Computed values

| Crystal | Theory | Remark | Static k value |
|---|---|---|---|
| a-Al2O3-SiO2-HfO2 (molar ratio 26.6:50.6:22.8) | r²SCAN | a learned potential made the glass | 7.459 |
| amorphous HfO2-doped TiO2 (12 mol% HfO2) | r²SCAN | a learned potential made the glass | 29.081 |
| amorphous Al89Hf11 oxide | r²SCAN | a learned potential made the glass | 9.065 |
| amorphous Si54Al28Ge18 oxide | r²SCAN | a learned potential made the glass | 5.065 |
| amorphous Al49P30B21 oxide | r²SCAN | a learned potential made the glass | 5.004 |
| amorphous Hf59Al29Y12 oxide | r²SCAN | a learned potential made the glass | 16.795 |
| amorphous As42S58 | r²SCAN | a learned potential made the glass | 8.688 |
| a-TiO2-Nb2O5-WO3 (molar ratio 62.1:14.9:23) | r²SCAN | a learned potential made the glass | 21.626 |
| a-Y2O3-Al2O3-HfO2 (molar ratio 32:28:40) | r²SCAN | a learned potential made the glass | 15.034 |
| amorphous Al2O3-doped HfO2 (2.6 mol% Al2O3) | r²SCAN | a learned potential made the glass | 17.588 |
| a-SiO2-Al2O3-HfO2 (molar ratio 45:18.3:36.7) | r²SCAN | a learned potential made the glass | 8.668 |
| a-Si0.66B0.25Zr0.09O1.43N0.29 | r²SCAN | a learned potential made the glass | 5.149 |
| a-Al0.51Si0.29B0.2O1.39N0.17 | r²SCAN | a learned potential made the glass | 6.197 |
| a-Se70Ge16S14 | r²SCAN | a learned potential made the glass | 7.243 |
| a-Si0.66Y0.27Mg0.07O1.09N0.47 | r²SCAN | a learned potential made the glass | 9.350 |
| a-Ta2O5-HfO2-ZrO2 (molar ratio 55:26.4:18.6) | r²SCAN | a learned potential made the glass | 19.091 |